Crystal; Symmetry; Theory; Remark; Result
CaBiBO4; C2/m; PBEsol+D3; -; "volume of the conventional unit cell 342.6 Å³; number of atoms in the cell 28; volume per atom 12.23 Å³"
Cr3Hf2Mo5Ta2; #194; DFT (PBE); -; volume of the conventional unit cell (24 atoms) 393.6 Å³
Nb2O10SbTa; #99; MACE-MPA-0 (machine-learned potential); -; "volume of the conventional unit cell (Z = 1) 269.3 Å³; volume per atom 19.24 Å³"
CsSb4Si8Te4Zr8; #65; r2SCAN+rVV10; -; "volume of the conventional unit cell (50 atoms) 1184 Å³; volume per atom 23.69 Å³"
chromium nitride (CrN); #139; r2SCAN+rVV10; -; "volume of the conventional unit cell (Z = 2) 35.54 Å³; volume per atom 8.885 Å³"
Al4C2SSe; #82; DFT (r2SCAN); -; volume of the conventional unit cell (16 atoms) 253.3 Å³
P3S6Sb; #26; r2SCAN+D3(BJ); -; "volume of the conventional unit cell 431.9 Å³; number of atoms in the cell 20; volume per atom 21.59 Å³"
Al5TiZn2; #12; HSEsol; -; volume of the conventional unit cell (Z = 2) 251.6 Å³
AgAs2Se6V; #1; r2SCAN+rVV10; -; "volume of the conventional unit cell 244.6 Å³; number of atoms in the cell 10"
carbon dioxide (CO2); #64; rVV10; -; volume of the conventional unit cell (Z = 4) 167.8 Å³
C13H14FNO7S; #4; r2SCAN+rVV10; -; "volume of the conventional unit cell 676.4 Å³; number of formula units Z 2"
HfRuSi2V; #119; hybrid DFT (HSE06); doubtful; "volume of the conventional unit cell 153.0 Å³; number of atoms in the cell 10"